DFT results

Pt3S2Se2Te2 [Cm]; DFT (PBEsol); cell volume: 370.3 Å³; number of atoms in the cell: 18